Q: What does DFT-r2SCAN give for CuAgAu₄Zn₂ (No. 166)?
A: The unscreened Drude ħω_p is 8.48 eV, the minimum unscreened plasma energy over polarizations is 7.55 eV, the plasmonic FOM (−Re ε/Im ε) at 633 nm is 6.6, the solar absorptance of an opaque sample is 15 %, the visible light transmission (VLT) through a 10 nm film is 54 % and the energy width ΔE of the hyperbolic window is 0.00 eV.

Task: estimate the DFT-r2SCAN result for Mg₃In₈ (No. 12).
Answer: unscreened Drude ħω_p 7.62 eV, minimum unscreened plasma energy over polarizations 7.47 eV, lowest plasmon energy ħω_pl 11.29 eV, plasmonic FOM (−Re ε/Im ε) at 633 nm 2.5, solar absorptance of an opaque sample 11 % and visible light transmission (VLT) through a 10 nm film 14 %

Q: What does r²SCAN+rVV10 give for La5RhTe4 (I4/mmm)?
A: The unscreened Drude ħω_p is 2.81 eV, the minimum unscreened plasma energy over polarizations is 1.22 eV, the lowest plasmon energy ħω_pl is 11.42 eV, the solar absorptance of an opaque sample is 63 %, the visible light transmission (VLT) through a 10 nm film is 64 % and the energy width ΔE of the hyperbolic window is 0.00 eV.

Q: What does DFT-r2SCAN give for Mn₄AuGaC₂ (No. 187)?
A: The unscreened Drude ħω_p is 1.59 eV, the minimum unscreened plasma energy over polarizations is 1.52 eV, the lowest plasmon energy ħω_pl is 12.91 eV, the solar absorptance of an opaque sample is 42 %, the visible light transmission (VLT) through a 10 nm film is 21 % and the energy width ΔE of the hyperbolic window is 0.00 eV.